Task: estimate the DFT-r2SCAN result for a dilute Yb solute in Co₃Ir₅ (space group C2/c).
Answer: E_sol(Yb) -0.05 eV, heat of solution of ytterbium at its solubility limit 2.14 eV and lattice volume change per dissolved ytterbium atom 7.0 Å3